{"compound": "CoPtCuAl3", "space_group": "Cmmm", "method": "r²SCAN", "unit cell volume [Å³]": 617.8, "number of atoms in the cell": 48}
{"compound": "HoWO4Cl", "space_group": "C2/m", "method": "r²SCAN", "unit cell volume (Z = 4) [Å³]": 479.4}
{"compound": "BaSrHf3S8", "space_group": "Cm", "method": "HSE06", "unit cell volume (Z = 2) [Å³]": 688.2, "volume per atom [Å³]": 26.47}
{"compound": "Sc8AsP5S2", "space_group": "Immm", "method": "PBEsol", "volume of the conventional unit cell [Å³]": 577.4, "number of atoms in the cell": 32, "volume per atom [Å³]": 18.05}
{"compound": "K7Gd4Cu4Mo8O40", "space_group": "P1", "method": "r²SCAN", "unit-cell volume [Å³]": 980.3, "number of formula units Z": 1}
{"compound": "W2Ni6SiGe3", "space_group": "I4mm", "method": "PBEsol", "unit-cell volume [Å³]": 294.5, "number of formula units Z": 2}
{"compound": "rhombohedral Ba2BiTaO6", "method": "r²SCAN", "unit cell volume (hexagonal axes) [Å³]": 473.3, "number of formula units Z": 3}
{"compound": "Li2PoO3", "space_group": "Cmme", "method": "r2SCAN+rVV10", "volume of the unit cell (24 atoms) [Å³]": 351.4}